{"compound": "CaInAlS4", "space_group": "Cmcm", "method": "PET-MAD-S 1.6 (machine-learned potential)", "cell volume [Å³]": 677.3, "number of formula units Z": 4}
{"compound": "Y3BiC6N12", "space_group": "R3", "method": "PBEsol", "volume of the conventional unit cell (hexagonal axes) [Å³]": 1083, "number of atoms in the cell": 66, "volume per atom [Å³]": 16.41}
{"compound": "rock salt strontium oxide", "method": "PET-OMAD-S (machine-learned potential)", "volume of the unit cell (8 atoms) [Å³]": 134.6, "volume per atom [Å³]": 16.82}
{"compound": "Fe2PtNi9", "space_group": "P-3m1", "method": "SevenNet-0 (machine-learned potential)", "unit cell volume (12 atoms) [Å³]": 136.2, "volume per atom [Å³]": 11.35}
{"compound": "SrMgO2", "space_group": "P3121", "method": "vdW-DF3-opt1", "unit cell volume [Å³]": 182.3, "number of atoms in the cell": 12, "volume per atom [Å³]": 15.19}
{"compound": "TiV3", "space_group": "P4/nmm", "method": "PBEsol", "volume of the unit cell (8 atoms) [Å³]": 110.7}
{"compound": "HCoO2", "space_group": "Pnnm", "method": "SevenNet-0 (machine-learned potential)", "volume of the unit cell [Å³]": 64.61, "number of formula units Z": 2}
{"compound": "rutile nickel fluoride", "method": "LAK", "unit cell volume [Å³]": 68.10, "number of formula units Z": 2, "volume per atom [Å³]": 11.35}